Calculated properties

HfZrTi2Ge2 (space group Fmm2, no. 42)
functional: PBEsol+DMFT
electronic specific heat coefficient C_el/T: 18.072 mJ/(mol K²)

Zr3PdNi3P4 (space group Pm, no. 6), on the lattice of Zr3PdNi3As4
functional: PBEsol+DMFT
electronic specific heat coefficient C_el/T: 5.57 mJ/(mol K²)

LaCoAs (space group I41md, no. 109)
functional: PBEsol+DMFT
electronic specific heat coefficient C_el/T: 12.933 mJ/(mol K²)

TiW2Al6 (space group C222, no. 21)
functional: PBEsol+DMFT
electronic specific heat coefficient C_el/T: 18.963 mJ/(mol K²)

(010) IrRhAl4 surface (space group C2/m, no. 12), 5.4 Å film
functional: PBEsol+DMFT
electronic specific heat coefficient C_el/T: 9.324 mJ/(mol K²)

Ta4Ni3 (space group P6/mmm, no. 191)
functional: PBEsol+DMFT
electronic specific heat coefficient C_el/T: 16.625 mJ/(mol K²)

tetrapalladium sulfide (Pd4S) (space group P-421c, no. 114), -1% uniaxial strain along [110]
functional: PBEsol+DMFT
electronic specific heat coefficient C_el/T: 6.305 mJ/(mol K²)

RuPt3 (space group P4/mmm, no. 123)
functional: PBEsol+DMFT
electronic specific heat coefficient C_el/T: 13.624 mJ/(mol K²)